Calculated properties

NiSi2(111) [Fm-3m] covered by Au(111) [Fm-3m]
functional: r2SCAN+rVV10
work of separation: 2.25 J/m²
minimum atom–atom distance between film and substrate: 2.40 Å
work function of Au minus that of NiSi2: 0.66 eV

GaN(11-20) [P63mc] covered by ZrO2(210) [Pca21]
functional: r2SCAN+rVV10
work of separation: 1.59 J/m²
minimum atom–atom distance between film and substrate: 1.91 Å
dipole-induced potential shift at the interface: -0.52 eV

RuTe2(110) [Pa-3] covered by Ir(110) [Fm-3m]
functional: r2SCAN+rVV10
remark: this method failed a lab check: work of separation
work of separation: 2.81 J/m²

CuAlS2(110) [I-42d] covered by RbHgF3(110) [Pm-3m]
functional: r2SCAN+rVV10
work of separation: 1.33 J/m²
minimum atom–atom distance between film and substrate: 1.70 Å
dipole-induced potential shift at the interface: -0.40 eV